DFT results

crystal  symmetry  system  theory  result
Fe2.5V2.5SiB2  I4/mcm  randomly substituted solid solution  DFT (r2SCAN)  average magnitude of the local Fe spin moment (atomic spheres) 2.34 μB; average magnitude of the local V spin moment (atomic spheres) 0.11 μB
LaBiCu2O2Se2  P4mm  interstitial hydrogen atom  r²SCAN with HSE06 band edges  trap level E_t − E_v (+1/0) 1.01 eV; trap depth E_c − E_t (+1/0) 0.00 eV